Computed values

[r²SCAN] monoclinic NbTi2HfN4 (P2/m): resistivity × MFP, worst axis = 8.82 ×10⁻¹⁶ Ω m²
[r²SCAN] CaLaNi6Pt2B2 (P6/mmm): resistivity × MFP, worst axis = 22.6 ×10⁻¹⁶ Ω m²
[r²SCAN] CoNi6Al (P4/mmm): resistivity × MFP, worst axis = 14.1 ×10⁻¹⁶ Ω m², spin polarization P of the electric current = 45 %
[r²SCAN] Eu2Ni2Al3 (C2/m): resistivity × MFP, worst axis = 22.1 ×10⁻¹⁶ Ω m², spin polarization P of the electric current = -16 %
[r2SCAN+rVV10] monoclinic UYK2S4 (P2/m): resistivity × MFP, worst axis = 403 ×10⁻¹⁶ Ω m², spin polarization P of the electric current = 100 %
[r²SCAN] rhombohedral Zn2Ni7Ca3 (R-3m): resistivity × MFP, worst axis = 21.0 ×10⁻¹⁶ Ω m²
[r²SCAN] tetragonal Co5NbSc2Si2 (P4/mbm): resistivity × MFP, worst axis = 47.7 ×10⁻¹⁶ Ω m², spin polarization P of the electric current = 64 %
[r²SCAN] rhombohedral In3Ag2Mg3 (R32): resistivity × MFP, worst axis = 17.5 ×10⁻¹⁶ Ω m²
[r²SCAN] tetragonal Ir4NiY5 (P4/mmm): resistivity × MFP, worst axis = 18.4 ×10⁻¹⁶ Ω m²
[r²SCAN] orthorhombic InRuSc3 (Fmmm): resistivity × MFP, worst axis = 28.8 ×10⁻¹⁶ Ω m²
[r²SCAN] tetragonal In2ScCa (P4/mmm): resistivity × MFP, worst axis = 18.7 ×10⁻¹⁶ Ω m²
[r²SCAN] Ba2In3Ga4Ge (P-4m2): resistivity × MFP, worst axis = 90.5 ×10⁻¹⁶ Ω m²
[r²SCAN] orthorhombic Cu3Ba2O6 (Fmmm): resistivity × MFP, worst axis = 110 ×10⁻¹⁶ Ω m², spin polarization P of the electric current = 100 %
[r2SCAN+rVV10] tetragonal SnYTe (P4/nmm): resistivity × MFP, worst axis = 62.5 ×10⁻¹⁶ Ω m²
[r²SCAN] tetragonal ZrY4N5 (I4/m): resistivity × MFP, worst axis = 26.1 ×10⁻¹⁶ Ω m²
[r²SCAN] LaHf2Rh2 (I4/mmm): resistivity × MFP, worst axis = 21.6 ×10⁻¹⁶ Ω m²
[r²SCAN] trigonal Al3CuY2 (P3m1): resistivity × MFP, worst axis = 69.2 ×10⁻¹⁶ Ω m²
[r²SCAN] tetragonal IrRuYSi2 (I-4m2): resistivity × MFP, worst axis = 19.1 ×10⁻¹⁶ Ω m²
[r2SCAN+rVV10] trigonal AuBiTe (P3m1): resistivity × MFP, worst axis = 17.8 ×10⁻¹⁶ Ω m²
[r²SCAN] LaScNi2Ge2 (P-3m1): resistivity × MFP, worst axis = 18.9 ×10⁻¹⁶ Ω m²
[r²SCAN] orthorhombic Al2Pt2Sr3 (Pbcm): resistivity × MFP, worst axis = 79.6 ×10⁻¹⁶ Ω m²
[r²SCAN] orthorhombic RhYLaGe (Amm2): resistivity × MFP, worst axis = 29.9 ×10⁻¹⁶ Ω m²
[r²SCAN] tetragonal La4Ge2Sb (I-42d): resistivity × MFP, worst axis = 53.5 ×10⁻¹⁶ Ω m², spin polarization P of the electric current = 33 %
[r²SCAN] orthorhombic Cr3Mo2W (Cmmm): resistivity × MFP, worst axis = 10.2 ×10⁻¹⁶ Ω m², spin polarization P of the electric current = -25 %